Computed values

We ran r2SCAN+rVV10 on Cs2CdPdF6 [Fm-3m] and found that its density is 5.81 g/cm³ and its atomisation energy per atom is 3.73 eV atom⁻¹.
We ran DFT (PBE) on ZnHf(BO3)2 [R3] and found that its density is 5.86 g/cm³ and its atomisation energy per atom is 6.36 eV atom⁻¹.
We ran r2SCAN meta-GGA on Fe2WTe4 [I-42m] and found that its density is 6.32 g/cm³, its ΔE vs. competing phases is 77 meV per atom and its atomisation energy per atom is 3.82 eV atom⁻¹.
We ran DFT (PBE) on CaCdN [P4/nmm] and found that its density is 5.12 g/cm³, its ΔE vs. competing phases is 46 meV per atom, its atomisation energy per atom is 3.05 eV atom⁻¹ and its electronic density of states at the Fermi level N(EF) is 0.44 per eV per atom.
When ZrTiSi [R3m] is calculated with r2SCAN meta-GGA, the density is 4.726 g/cm³, the mean nearest-neighbour (NN) spacing is 2.524 Å, the a-axis length is 3.696 Å, the c is 14.90 Å and the ⟨dNN⟩ (Si site, 6-fold coordination) is 2.554 Å.
We ran r2SCAN meta-GGA on YAlO3 [R-3c] and found that its density is 5.39 g/cm³ and its atomisation energy per atom is 6.85 eV atom⁻¹. Experiment gives YAlO3 (perovskite, Pnma) a density of 5.37 g/cm³ (single crystal).
We ran r2SCAN+rVV10 on Cu3Ni2S12 [P2/m] and found that its density is 4.08 g/cm³, its ΔE vs. competing phases is 46 meV per atom, its atomisation energy per atom is 3.71 eV atom⁻¹ and its electronic density of states at the Fermi level N(EF) is 0.33 per eV per atom.
We ran r2SCAN+rVV10 on beta-ZnC2O4 and found that its density is 3.62 g/cm³, its ΔE vs. competing phases is 85 meV per atom and its atomisation energy per atom is 5.44 eV atom⁻¹.
We ran r2SCAN meta-GGA on Na7Re2N7 [R3] (spin polarisation off) and found that its density is 3.44 g/cm³ and its atomisation energy per atom is 3.85 eV atom⁻¹.
When WB [Fm-3m] is calculated with DFT (PBE), the density is 14.48 g/cm³, the atomisation energy per atom is 7.47 eV atom⁻¹ and the electronic density of states at the Fermi level N(EF) is 0.52 per eV per atom. In experiments on WB (tetragonal, I41/amd), the density is 16 g/cm³ (X-ray density) and the cohesive energy is 7.73 eV per atom (atomization energy from thermochemical data at 298 K).
We ran DFT (PBE) on K4BeP2 [R-3m] and found that its density is 1.65 g/cm³, its ΔE vs. competing phases is -73 meV per atom and its atomisation energy per atom is 2.42 eV atom⁻¹.
When PdUO4 [I4/mmm] (spin polarisation off) is calculated with r2SCAN+rVV10, the density is 8.71 g/cm³, the atomisation energy per atom is 5.86 eV atom⁻¹ and the electronic density of states at the Fermi level N(EF) is 0.223 per eV per atom.
When Cs2I3 [P-3m1] is calculated with r2SCAN+rVV10, the density is 3.62 g/cm³, the ΔE vs. competing phases is 103 meV per atom and the atomisation energy per atom is 2.54 eV atom⁻¹.
We ran r2SCAN+rVV10 on TlAlSi2Te5 [P1] and found that its density is 5.17 g/cm³ and its atomisation energy per atom is 3.29 eV atom⁻¹.
When Li2GaAlS4 [I-4] is calculated with DFT (PBE), the density is 2.44 g/cm³, the ΔE vs. competing phases is 2 meV per atom and the atomisation energy per atom is 3.85 eV atom⁻¹.
When rhombohedral LaAlO3 [R-3c] is calculated with r2SCAN+rVV10, the density is 6.57 g/cm³, the ΔE vs. competing phases is -104 meV per atom and the atomisation energy per atom is 7.00 eV atom⁻¹. Measurements on it find a density of 6.532 g/cm³ (perovskite, from unit-cell volume).